Simulation summary

With a calculation of effective masses (r2SCAN on HSE06's structure, without spin-orbit coupling), we obtain for TiSn3O8 in Immm an energy separation between the CBM and the opposite-spin conduction band edge of 0.00 eV, an interband spacing to the next-higher band at the electron band edge of 1.21 eV, a smallest separation ΔE_min to the next band for near-edge hole states of 0.54 eV, a mh* along the lightest direction of 1.50 m_0, a maximum eigenvalue of the hole effective-mass tensor of 2.04 m_0 and a depth of the highest opposite-spin valence state below the valence band maximum of 0.00 eV.

With a calculation of effective masses (r2SCAN on HSE06's structure, without spin-orbit coupling), we obtain for magnesium selenate in Imma an energy separation between the CBM and the opposite-spin conduction band edge of 0.00 eV, an interband spacing to the next-higher band at the electron band edge of 0.92 eV, a smallest separation ΔE_min to the next band for near-edge hole states of 0.02 eV, a mh* along the lightest direction of 0.98 m_0, a depth of the highest opposite-spin valence state below the valence band maximum of 0.00 eV and a splitting between the top two valence bands at the VBM of 0.07 eV.